fluorite-type CaF₂, B interstitial migration, triply positive; RPA+ on r2SCAN's orbitals (remark: 1 of the search's elastic bands or relaxations gave no result, which could hide a lower path; this method missed its lab check); migration barrier (in all three dimensions): 0.88 eV
zinc-blende BAs, Li interstitial migration, singly positive; HSE06 hybrid DFT; migration barrier (in all three dimensions): 1.40 eV
BN, C migration by the interstitial mechanism, zinc-blende, charge 0; RPA+ on r2SCAN's orbitals (remark: this method missed its lab check); migration barrier (in all three dimensions): 1.92 eV
VGe₂ [P6₂22], migration of the Ge vacancy, path: the easiest; r2SCAN on a learned potential's paths; migration barrier: 0.27 eV
bixbyite Sc₂O₃, diffusion of O-site C via O vacancies, net charge 0; r2SCAN meta-GGA; migration barrier (in all three dimensions): 2.47 eV; top of the highest hop in which the guest moves: 2.34 eV
3C-SiC, Pt interstitial migration, doubly positive; HSE06 hybrid DFT; migration barrier (in all three dimensions): 2.10 eV
rock-salt MgO, diffusion of O-site F via O vacancies, singly positive; CCSD(T) embedded in RPA+ (remark: At the highest saddle the closed shell isn't the lowest electronic state; this method missed its lab check); migration barrier (in all three dimensions): 4.38 eV
CuCa₆Sb₂ [P6̄2m], migration of the Ca vacancy, path: the easiest; r2SCAN+rVV10 on a learned potential's paths; migration barrier: 0.34 eV